Computed values

## GaIrTi (P63/mmc)
r²SCAN+rVV10 results
volume of the unit cell (6 atoms): 87.54 Å³

## AuDySe3Sr (Pnma)
r²SCAN+rVV10 results
volume of the unit cell: 597.8 Å³
number of atoms in the cell: 24
volume per atom: 24.91 Å³

## FeB-type hafnium monosilicide
MACE-MPA-0 (machine-learned potential) results
cell volume V (Z = 4): 136.2 Å³

## CaH6RuSr (F-43m)
HSE06 hybrid DFT results
volume of the unit cell (36 atoms): 404.6 Å³

## EuGd2Te4 (P2/m)
r²SCAN+rVV10 results
volume of the unit cell (7 atoms): 249.8 Å³

## CaP2Zn2 (P-3m1)
DFT (PBE) results
unit cell volume (Z = 1): 96.80 Å³
volume per atom: 19.36 Å³

## SnGe (R-3m)
PET-OMat-S (machine-learned potential) results
cell volume (hexagonal axes): 364.8 Å³
number of formula units Z: 6
volume per atom: 30.40 Å³

## AsFHg2 (R3m)
PET-MAD-S 1.6 (machine-learned potential) results
volume of the unit cell (hexagonal axes, 12 atoms): 300.0 Å³

## Al5HfNi2 (I4/mmm)
r²SCAN+rVV10 results
unit-cell volume (Z = 2): 227.0 Å³

## B4GaP4Sb (Imm2)
DFT (PBEsol) results
unit-cell volume: 284.8 Å³
number of formula units Z: 2
volume per atom: 14.24 Å³

## CoNiRu (Imm2)
PET-OMat-S (machine-learned potential) results
conventional cell volume: 69.68 Å³
number of formula units Z: 2
volume per atom: 11.61 Å³

## 4H hexagonal silver
PW91 results
conventional cell volume: 71.80 Å³
number of atoms in the cell: 4
volume per atom: 17.95 Å³

## Li2SiO3 (lithium metasilicate) (Cmc21)
r2SCAN meta-GGA results
unit cell volume (24 atoms): 234.0 Å³

## BrCs2I (P4/mmm)
MACE-MPA-0 (machine-learned potential) results
unit cell volume: 185.4 Å³
number of atoms in the cell: 4

## LiGeP (P3m1)
PET-MAD-S 1.6+D3(BJ) (machine-learned potential) results
cell volume V (3 atoms): 55.09 Å³

## Rb2CoO3 (Cmcm)
HSE06 hybrid DFT results
volume of the unit cell: 483.8 Å³
number of atoms in the cell: 24
volume per atom: 20.16 Å³

## Al6NbTa (Cmmm)
PET-OMAD-S (machine-learned potential) results
volume of the unit cell: 749.5 Å³
number of formula units Z: 6

## HfO8Zr3 (Amm2)
DFT (PBE) results
cell volume: 275.8 Å³
number of formula units Z: 2

## MgSr5 (C2/m)
r2SCAN meta-GGA results
cell volume V: 606.5 Å³
number of formula units Z: 2

## AlCHfZr (P-3m1)
MACE-MPA-0 (machine-learned potential) results
unit cell volume: 135.2 Å³
number of formula units Z: 2

## Ag2BrCl2Cs (Cmcm)
r2SCAN meta-GGA results
volume of the conventional unit cell (Z = 4): 766.5 Å³

## Zn8Se7S (F-43m)
r2SCAN meta-GGA results
unit-cell volume (64 atoms): 1429 Å³
volume per atom: 22.33 Å³

## CNTaZr2 (C2)
r²SCAN+SOC results
unit cell volume: 280.6 Å³
number of formula units Z: 4
volume per atom: 14.03 Å³

## antifluorite potassium telluride
BLYP results
volume of the conventional unit cell (Z = 4): 583.4 Å³
volume per atom: 48.62 Å³

## GeP2Sr5 (P21/c)
HSE06 hybrid DFT results
unit cell volume (Z = 4): 1060 Å³

## LaCr2As2 (I4/mmm)
r²SCAN+rVV10 results
unit cell volume (Z = 2): 197.6 Å³

## Cu16La15LuO48 (R3)
r²SCAN+U results
unit cell volume (hexagonal axes, 240 atoms): 2760 Å³

## GeSi (Iba2)
PET-MAD-S 1.6 (machine-learned potential) results
cell volume: 313.8 Å³
number of atoms in the cell: 16

## GeS2Sb2Te2 (R3m)
r²SCAN+rVV10 results
unit cell volume (hexagonal axes, Z = 3): 566.1 Å³

## InN (F-43m)
PBE+D3(BJ) results
unit cell volume: 126.4 Å³
number of formula units Z: 4

## CuAgGa2Br8 (C2)
DFT (PBEsol) results
unit cell volume: 739.1 Å³
number of atoms in the cell: 24

## Ba2NbO6Zr (Fm-3m)
DFT (PBE) results
cell volume: 581.4 Å³
number of atoms in the cell: 40